Q: What does r2SCAN give for GaTb (Cmcm, orthorhombic)?
A: The μ_Tb (excl. 4f moments) is 0.09 μB.